Computed values

r2SCAN+U gives CdV2O4 in I4_1/a, no. 88 a Vzz at the Cd nucleus of 2.19 ×10²¹ V/m², an EFG asymmetry parameter η at the Cd site of 0.09, a Vzz at the V nucleus of -7.84 ×10²¹ V/m², an EFG asymmetry parameter η at the V site of 0.22, a magnitude of e²qQ/h at the V site of 9.86 MHz and a highest NQR transition frequency for V of 2.10 MHz.

r2SCAN+U predicts that La2MgNiO6 in C2/m has a Vzz at the La nucleus of -6.29 ×10²¹ V/m², an EFG asymmetry parameter η at the La site of 0.81, a magnitude of e²qQ/h at the La site of 31.3 MHz, a highest NQR transition frequency for La of 6.24 MHz, a Vzz at the Mg nucleus of 0.176 ×10²¹ V/m² and an EFG asymmetry parameter η at the Mg site of 0.35.

r2SCAN+rVV10 predicts that CsNaTcBr6 in P-31c, no. 163 has a Vzz at the Cs nucleus of -5.08 ×10²¹ V/m², an EFG asymmetry parameter η at the Cs site of 0.00, a magnitude of e²qQ/h at the Cs site of 0.421 MHz, a highest NQR transition frequency for Cs of 0.090 MHz, a Vzz at the Na nucleus of 0.31 ×10²¹ V/m² and an EFG asymmetry parameter η at the Na site of 0.01.

r2SCAN+rVV10 gives CdZn4Te4S in Imm2, no. 44 a Vzz at the Cd nucleus of 1.53 ×10²¹ V/m², an EFG asymmetry parameter η at the Cd site of 0.33, a Vzz at the S nucleus of -1.41 ×10²¹ V/m², an EFG asymmetry parameter η at the S site of 0.10, a magnitude of e²qQ/h at the S site of 2.36 MHz and a highest NQR transition frequency for S of 1.18 MHz.

DFT-r2SCAN gives Y2VPt3Si4 in P-4m2, no. 115 a Vzz at the Y nucleus of 2.42 ×10²¹ V/m², an EFG asymmetry parameter η at the Y site of 0.59, an EFG asymmetry parameter η at the V site of 0.00, a magnitude of e²qQ/h at the V site of 0.509 MHz and a highest NQR transition frequency for V of 0.109 MHz.

DFT-r2SCAN gives Rb2Pt3ZrS6 in Fmmm a Vzz at the Zr nucleus of -5.21 ×10²¹ V/m², an EFG asymmetry parameter η at the Zr site of 0.04, a magnitude of e²qQ/h at the Zr site of 22.2 MHz and a highest NQR transition frequency for Zr of 6.65 MHz.

r2SCAN+rVV10 gives AgCdScCl6 in P-31c a Vzz at the Ag nucleus of -0.27 ×10²¹ V/m², an EFG asymmetry parameter η at the Ag site of 0.00, a Vzz at the Cd nucleus of 1.28 ×10²¹ V/m², an EFG asymmetry parameter η at the Cd site of 0.00, a Vzz at the Sc nucleus of 0.014 ×10²¹ V/m² and an EFG asymmetry parameter η at the Sc site of 0.00.

DFT-r2SCAN gives Mg2Rh5SnP2 in P4/mbm a Vzz at the Mg nucleus of 0.85 ×10²¹ V/m², an EFG asymmetry parameter η at the Mg site of 0.92, a magnitude of e²qQ/h at the Mg site of 4.08 MHz, a highest NQR transition frequency for Mg of 1.09 MHz, a Vzz at the Sn nucleus of 1.00 ×10²¹ V/m² and an EFG asymmetry parameter η at the Sn site of 0.00.

DFT-r2SCAN predicts that Y4GaS2 in Cmcm, no. 63 has a Vzz at the Ga nucleus of -2.30 ×10²¹ V/m², an EFG asymmetry parameter η at the Ga site of 0.82, a magnitude of e²qQ/h at the Ga site of 9.50 MHz, a highest NQR transition frequency for Ga of 5.26 MHz, a Vzz at the S nucleus of -1.00 ×10²¹ V/m² and an EFG asymmetry parameter η at the S site of 0.66.

DFT-r2SCAN gives Ta3Nb2B6 in Cmmm, no. 65 a Vzz at the Nb nucleus of 2.11 ×10²¹ V/m², an EFG asymmetry parameter η at the Nb site of 0.82, a magnitude of e²qQ/h at the Nb site of 16.3 MHz and a highest NQR transition frequency for Nb of 2.57 MHz.

r2SCAN+rVV10 gives Mg2In3Bi2 in C2/m a Vzz at the Mg nucleus of 0.93 ×10²¹ V/m², an EFG asymmetry parameter η at the Mg site of 0.16, a magnitude of e²qQ/h at the Mg site of 4.48 MHz, a highest NQR transition frequency for Mg of 1.34 MHz, a Vzz at the Bi nucleus of 27.7 ×10²¹ V/m² and an EFG asymmetry parameter η at the Bi site of 0.58.

DFT-r2SCAN gives Ag8ZnGa2 in C2/m, no. 12 a Vzz at the Zn nucleus of -0.54 ×10²¹ V/m², an EFG asymmetry parameter η at the Zn site of 1, a magnitude of e²qQ/h at the Zn site of 1.60 MHz, a highest NQR transition frequency for Zn of 0.424 MHz, a Vzz at the Ga nucleus of -2.24 ×10²¹ V/m² and an EFG asymmetry parameter η at the Ga site of 0.17.

DFT-r2SCAN gives CdTiTeO6 in P-31c a Vzz at the Te nucleus of 2.00 ×10²¹ V/m², an EFG asymmetry parameter η at the Te site of 0.00, a Vzz at the O nucleus of 9.23 ×10²¹ V/m², an EFG asymmetry parameter η at the O site of 0.57, a magnitude of e²qQ/h at the O site of 5.72 MHz and a highest NQR transition frequency for O of 1.62 MHz.

DFT-r2SCAN gives MgAuZnGa in R3m, no. 160 a Vzz at the Mg nucleus of -0.92 ×10²¹ V/m², an EFG asymmetry parameter η at the Mg site of 0.02, a magnitude of e²qQ/h at the Mg site of 4.45 MHz, a highest NQR transition frequency for Mg of 1.33 MHz, a Vzz at the Zn nucleus of 0.36 ×10²¹ V/m² and an EFG asymmetry parameter η at the Zn site of 0.05.

DFT-r2SCAN gives Y2Ru3Si5 in Ibam, no. 72 a Vzz at the Y nucleus of 3.90 ×10²¹ V/m² and an EFG asymmetry parameter η at the Y site of 0.05.

DFT-r2SCAN gives KFeRhSe3 in P-1, no. 2 a Vzz at the K nucleus of -1.35 ×10²¹ V/m², an EFG asymmetry parameter η at the K site of 0.56, a magnitude of e²qQ/h at the K site of 1.97 MHz, a highest NQR transition frequency for K of 1.03 MHz, a Vzz at the Fe nucleus of -6.96 ×10²¹ V/m² and an EFG asymmetry parameter η at the Fe site of 0.24.

r2SCAN+rVV10 predicts that C18H20Br2N4O6 in P-1, no. 2 has a Vzz at the Br nucleus of 76.1 ×10²¹ V/m², an EFG asymmetry parameter η at the Br site of 0.09, a magnitude of e²qQ/h at the Br site of 568 MHz and a highest NQR transition frequency for Br of 285 MHz.

DFT-r2SCAN gives TiCu2P in I4_1/amd, no. 141 a Vzz at the Ti nucleus of -1.99 ×10²¹ V/m², an EFG asymmetry parameter η at the Ti site of 0.05, a magnitude of e²qQ/h at the Ti site of 11.9 MHz, a highest NQR transition frequency for Ti of 2.55 MHz, a Vzz at the P nucleus of 2.01 ×10²¹ V/m² and an EFG asymmetry parameter η at the P site of 0.03.

DFT-r2SCAN predicts that KPaTiO5 in C2/c has a Vzz at the Ti nucleus of -1.68 ×10²¹ V/m², an EFG asymmetry parameter η at the Ti site of 0.55, a magnitude of e²qQ/h at the Ti site of 10.0 MHz and a highest NQR transition frequency for Ti of 2.08 MHz.

DFT-r2SCAN predicts that LaYAg in I4mm has a Vzz at the Ag nucleus of -4.86 ×10²¹ V/m² and an EFG asymmetry parameter η at the Ag site of 0.00.

DFT-r2SCAN predicts that Cs5Au2Po in I4/mcm, no. 140 has a Vzz at the Po nucleus of 7.27 ×10²¹ V/m² and an EFG asymmetry parameter η at the Po site of 0.00.

DFT-r2SCAN gives CoNi2Ir in Pmm2 a Vzz at the Co nucleus of 1.40 ×10²¹ V/m², a magnitude of e²qQ/h at the Co site of 14.2 MHz and a highest NQR transition frequency for Co of 2.96 MHz.

DFT-r2SCAN predicts that Mg2GaSn3 in P4/mmm, no. 123 has a Vzz at the Mg nucleus of -0.14 ×10²¹ V/m², an EFG asymmetry parameter η at the Mg site of 0.00, a magnitude of e²qQ/h at the Mg site of 0.673 MHz, a highest NQR transition frequency for Mg of 0.202 MHz, a Vzz at the Ga nucleus of -1.79 ×10²¹ V/m² and an EFG asymmetry parameter η at the Ga site of 0.00.

r2SCAN+rVV10 gives Ba2IClF2 in P4mm, no. 99 a Vzz at the I nucleus of 1.32 ×10²¹ V/m², an EFG asymmetry parameter η at the I site of 0.00, a magnitude of e²qQ/h at the I site of 21.9 MHz, a highest NQR transition frequency for I of 6.58 MHz, a Vzz at the Cl nucleus of -2.66 ×10²¹ V/m² and an EFG asymmetry parameter η at the Cl site of 0.00.

DFT-r2SCAN predicts that Sc2Rh4InGa in P4/mmm, no. 123 has a Vzz at the Rh nucleus of -0.27 ×10²¹ V/m², an EFG asymmetry parameter η at the Rh site of 0.82, a Vzz at the In nucleus of 0.33 ×10²¹ V/m², an EFG asymmetry parameter η at the In site of 0.00, a magnitude of e²qQ/h at the In site of 6.10 MHz and a highest NQR transition frequency for In of 1.02 MHz.

DFT-r2SCAN gives Sr2IrCu3Sn4 in P-4m2, no. 115 a Vzz at the Sr nucleus of -1.12 ×10²¹ V/m², an EFG asymmetry parameter η at the Sr site of 0.45, a magnitude of e²qQ/h at the Sr site of 8.29 MHz and a highest NQR transition frequency for Sr of 1.36 MHz.

DFT-r2SCAN predicts that Lu2Cu2In in P4/mbm, no. 127 has a Vzz at the Lu nucleus of 10.4 ×10²¹ V/m², an EFG asymmetry parameter η at the Lu site of 0.97, a magnitude of e²qQ/h at the Lu site of 879 MHz, a highest NQR transition frequency for Lu of 170 MHz, a Vzz at the Cu nucleus of -3.63 ×10²¹ V/m² and an EFG asymmetry parameter η at the Cu site of 0.88.

DFT-r2SCAN gives Sb3O4F in P2_1/c, no. 14 a Vzz at the F nucleus of 8.48 ×10²¹ V/m² and an EFG asymmetry parameter η at the F site of 0.27.

DFT-r2SCAN gives TiV3Fe4 in P4/mmm, no. 123 a Vzz at the Ti nucleus of -0.17 ×10²¹ V/m², an EFG asymmetry parameter η at the Ti site of 0.00, a magnitude of e²qQ/h at the Ti site of 1.04 MHz and a highest NQR transition frequency for Ti of 0.223 MHz.

DFT-r2SCAN gives NiRu2Ir3 in C2/m a Vzz at the Ni nucleus of 1.72 ×10²¹ V/m², an EFG asymmetry parameter η at the Ni site of 0.37, a magnitude of e²qQ/h at the Ni site of 6.72 MHz, a highest NQR transition frequency for Ni of 3.44 MHz, a Vzz at the Ru nucleus of -3.30 ×10²¹ V/m² and an EFG asymmetry parameter η at the Ru site of 0.30.

DFT-r2SCAN gives LaAs2P in Pm, no. 6 a Vzz at the La nucleus of 8.79 ×10²¹ V/m², an EFG asymmetry parameter η at the La site of 0.96, a magnitude of e²qQ/h at the La site of 43.8 MHz, a highest NQR transition frequency for La of 8.46 MHz, a Vzz at the P nucleus of 12.6 ×10²¹ V/m² and an EFG asymmetry parameter η at the P site of 0.12.

DFT-r2SCAN predicts that ZrNi6Sn in P4/mmm has a Vzz at the Zr nucleus of 2.27 ×10²¹ V/m², an EFG asymmetry parameter η at the Zr site of 0.00, a magnitude of e²qQ/h at the Zr site of 9.65 MHz, a highest NQR transition frequency for Zr of 2.90 MHz, a Vzz at the Sn nucleus of 0.35 ×10²¹ V/m² and an EFG asymmetry parameter η at the Sn site of 0.00.